DFT results

Compound	Space group	Method	Result
Sc3Co2In4	P-6	r2SCAN	elastic stiffness C11 141 GPa; elastic stiffness C12 53.2 GPa; elastic stiffness C13 56.8 GPa; elastic stiffness C33 129 GPa; elastic stiffness C44 69.9 GPa
Co₂Mg₃Tb₄	P2/m, monoclinic	r2SCAN	elastic stiffness C11 66.4 GPa; elastic stiffness C12 36.7 GPa; elastic stiffness C13 35.2 GPa; elastic stiffness C22 74.1 GPa; elastic stiffness C23 37.4 GPa; elastic stiffness C33 62.7 GPa